First-principles data

- Rb3NaPa2Te6 in C2/m: r2SCAN+rVV10 net moment 0.00 μB/formula unit
- Cd8Ga8P8OS7 in P1: r2SCANh total spin moment 0.00 μB/formula unit
- Fe6CuSn4 in R-3m: PBEsol (remark: another spin order may be lower) net moment 12.48 μB/formula unit
- TaMoCo3Al3 in Pmm2: v2-sregTM (remark: another spin order may be lower) net moment per formula unit 3.01 μB
- Re3S3Se2Te in P3m1: LDA magnetic moment 0.05 μB per formula unit
- spinel Lu2MgSe4: r2SCAN+rVV10 magnetic moment per formula unit 0.00 μB
- AuSnF3 in P-1: r2SCAN+rVV10 net moment per formula unit 0.00 μB
- InF3 in R-3c: HSE06 net moment per formula unit 0.00 μB
- NiGaF6 in R-3: SCAN+rVV10 (remark: doubtful: a missing or small moment may come from starting with too little spin, or none; other calculations of this phase find no net moment) magnetic moment 1.00 μB per formula unit
- NiMnTc2O6 in R-3: r2SCAN+rVV10 M_tot per f.u. 3.0 μB
- ZnSn7(SCN)8F8 in Cm: r2SCAN+rVV10 net moment per formula unit 0.00 μB
- CrOF in Pca21: r2SCAN+rVV10 net magnetic moment 0.00 μB/formula unit
- Ni9CdInSnN3 in P3m1: r2SCAN total spin moment 0.00 μB per formula unit
- cubic SrGeO3: HSE06 total spin moment 0.00 μB per formula unit
- YCo in I41/amd: r2SCAN total magnetic moment 0.00 μB per formula unit
- TiMoGeB2 in P3m1: r2SCAN net magnetic moment 0.00 μB per formula unit
- YHfNi in P4/nmm: r2SCAN magnetic moment per formula unit 0.00 μB
- KTi2Br8 in P-1: r2SCAN+U+rVV10 magnetic moment 0.00 μB per formula unit
- FePbO3 in R-3: LDA net magnetic moment 2.0 μB per formula unit
- Fe2Pd4CuPt in Cmmm: PBEsol+SOC (remark: another spin order may be lower) total magnetic moment 7.58 μB/formula unit
- Cu2NpBr6 in P21/c: r2SCAN+rVV10 magnetic moment 0.00 μB/formula unit
- ZrRuCoGe in F-43m: TM (remark: another spin order may be lower) net moment 1.00 μB/formula unit
- Hg8Bi in I4/mmm: r2SCAN net magnetic moment 0.00 μB per formula unit
- ScAsTe3 in P21/m: r2SCAN+rVV10 M_tot per f.u. 0.00 μB